When Sc₃Co₂In [No. 123] is calculated with DFT-r2SCAN, the V/N is 17.9 Å^3/atom.